DFT results

According to r²SCAN+rVV10, TlErP<sub>2</sub>Se<sub>6</sub> (No. 4) has a 50 K vibrational entropy of 69 J/(mol K), a 100 K vibrational entropy of 163 J/(mol K), a 200 K vibrational entropy of 295 J/(mol K), a 298 K vibrational entropy of 384 J/(mol K), a 600 K vibrational entropy of 550 J/(mol K) and a 1000 K vibrational entropy of 676 J/(mol K).

According to PBEsol+DMFT, MoPt2SiGe2 (Pmc21) has a Sommerfeld coefficient γ of 3.540 mJ/(mol K²).

According to r2SCAN meta-GGA, CuMn2Se4 (Fd-3m) has a convex hull distance ΔE<sub>hull</sub> of 0.0 meV atom⁻¹, a cohesive energy per atom of 3.57 eV atom⁻¹, a density of states at the Fermi level of 0.41 per eV per atom, a Sommerfeld parameter γ from the bare DOS at E<sub>F</sub> of 6.72 mJ/(mol K²) and a mass per unit volume of 5.69 g/cc.

According to r2SCAN meta-GGA, Y<sub>3</sub>Au<sub>7</sub>Ge<sub>4</sub> (No. 12) has a convex hull distance ΔE<sub>hull</sub> of 33 meV atom⁻¹, a cohesive energy per atom of 4.30 eV atom⁻¹, a density of states at the Fermi level of 0.25 per eV per atom, a Sommerfeld parameter γ from the bare DOS at E<sub>F</sub> of 8.3 mJ/(mol K²), a mass per unit volume of 11.76 g/cc and a formation energy per atom including spin-orbit coupling of -0.617 eV atom⁻¹.

According to PBEsol+DMFT, ReMn<sub>2</sub>Ga (No. 225) has a Sommerfeld coefficient γ of 7.248 mJ/(mol K²).

At the r2SCAN meta-GGA level, NbNi<sub>5</sub>Ga<sub>4</sub> (No. 123) shows a convex hull distance ΔE<sub>hull</sub> of 66 meV atom⁻¹, a cohesive energy per atom of 4.44 eV atom⁻¹, a density of states at the Fermi level of 0.54 per eV per atom, a Sommerfeld parameter γ from the bare DOS at E<sub>F</sub> of 12.8 mJ/(mol K²) and a mass per unit volume of 8.96 g/cc.

At the first-order quasi-harmonic phonons in HSE06 (with r²SCAN's k-mesh correction) level, Sr<sub>3</sub>GaN<sub>3</sub> (No. 176) shows a Reuss bound on the bulk modulus at 300 K calculated with the HSE06 hybrid functional of 59.6 GPa, a HSE06 average coefficient of linear thermal expansion between 300 and 1000 K of 13.3 ppm/K, a mean linear thermal expansivity α<sub>V</sub>/3 at 300 K from HSE06 of 12.3 ppm/K, a mode-averaged Gruneisen parameter ⟨γ⟩ from HSE06 at T = 300 K of 1.25, a HSE06 isobaric heat capacity at 300 K of 151.2 J/(mol K) and a (∂P/∂T)_V at 300 K (HSE06) of 2.31 MPa/K.

According to PET-OMat, harmonic, at constant volume, on a structure that the potential relaxed and DFT didn't, SrCa2In2N4 (P21/m) has a harmonic phonon heat capacity at 298 K calculated with a machine-learned potential of 192.6 J/(mol K).